DFT results

Compound	Symmetry	Theory	Remark	Mean atomic volume [Å^3/atom]
K3Au2Br	P4/mmm, No. 123	MACE-MPA-0 (machine-learned potential)	-	32.3
Ti2VTe4	P-1, No. 2	r2SCAN	doubtful: the cells may be in different spin or electronic states, so their differences needn't come from the stated change	25.1